r²SCAN gives LiSr3As2H (Pnma) an energy separation between the two highest valence bands of 0.00 eV.